Calculations on (NH4)2CO3·H2O (Pnma, No. 62) with r²SCAN+rVV10 shifted to the HSE06 gap yield a refractive index at long wavelengths of 1.47, an electronic permittivity of 2.16, a refractive index at 589 nm of 1.48, a birefringence at long wavelengths of 0.078, a birefringence at 589 nm of 0.083 and a Abbe number of 71.